DFT results

P on S's site in Cs2PdSi5Se4S8 (space group I4/mcm) was studied in the study of a defect (r²SCAN, along one configuration coordinate), where its total Huang-Rhys (HR) factor of the defect centre equals 7.4. Within DFT-r2SCAN, rhombohedral Y4Zn2Al (space group R-3m) is found to have an atomic volume of 25.1 Å³ per atom. tetragonal VPd (space group P4/nmm) was studied in DFT-HSE06 (remark: doubtful), where its mean Fermi speed equals 2.640 10⁵ m/s. BaCdP4O12 (space group P21/c) was studied in DFT-r2SCAN, where its enthalpy of formation equals -2.46 eV atom⁻¹. The 99Ru Mössbauer spectrum of YRuGe2 (space group Immm) was studied in DFT-r2SCAN, where its Ru isomer shift relative to Ru metal equals -0.29 mm/s, its signed quadrupole coupling constant (QCC) of Ru equals -0.65 mm/s, its Vzz at the Ru nucleus equals -8.33 ×10²¹ V/m² and its ruthenium electric field gradient (EFG) asymmetry parameter equals 0.10. Within DFT-r2SCAN, monoclinic Sr2RuGa2 (space group C2/m) is found to have an Im ε_inter at ħω = 0.5 eV of 46, an Im ε_inter at ħω = 0.75 eV of 31, an Im ε_inter at ħω = 1 eV of 24, an Im ε_inter at ħω = 1.25 eV of 22, an Im ε_inter at ħω = 1.5 eV of 18 and an Im ε_inter at ħω = 2 eV of 15. Within Boltzmann equation in PET-MAD, on a structure that the potential relaxed and DFT didn't, tetragonal Sr5Cu2O8 (space group P4/mnc) (temperature: 300) is found to have a κC/(κP + κC) at 300 K (phonon BTE, ML potential) of 35.48 %, a four-phonon scattering rate normalized to the total rate for heat-carrying phonons at 300 K (BTE with MLP force constants) of 18.5 %, a mean free path above which phonons carry half of the heat at 300 K (Boltzmann transport, machine-learned potential) of 3.8 nm, a 300 K lattice thermal conductivity (LTC) along a from the Peierls–Boltzmann equation using a machine-learned potential of 0.83 W/(m K), a κph,b (300 K, MLIP + BTE) of 0.83 W/(m K) and a lattice contribution to the c-axis thermal conductivity at 300 K from Boltzmann transport theory with a machine learning potential (MLP) of 1.33 W/(m K). Within DFT-r2SCAN, rhombohedral Ti2SiC (space group R-3m) is found to have a first-step magnesium uptake by weight of starting material of 5.1 %. cubic Ag2MoO4 (space group Fd-3m) was studied in optB86b-vdW, where its enthalpy of formation equals -1.25 eV atom⁻¹. Measurements on it find a formation enthalpy of -839.3 kJ/mol. W3MoTe2Se4S2 (space group P3m1) was studied in r²SCAN+rVV10, where its mean atoms-in-molecules (AIM) charge on W equals 1.11 e, its mean atoms-in-molecules (AIM) charge on Mo equals 1.07 e, its mean atoms-in-molecules (AIM) charge on Te equals -0.31 e, its mean atoms-in-molecules (AIM) charge on Se equals -0.56 e and its mean atoms-in-molecules (AIM) charge on S equals -0.76 e. Within r²SCAN+rVV10, an orthorhombic Si2CN4(100)/silica(110) [I-42d] stack is found to have a shortest nearest-neighbor distance across the interface of 1.62 Å. Within DFT-r2SCAN, güggenite (Cu2MgO3) is found to have a modulus of rigidity of 66.2 GPa, a modulus of elasticity of 166 GPa, a Poisson's coefficient ν of 0.25, a theoretical density of 5.54 g cm⁻³, a K of 101 GPa and an AU of 1.1.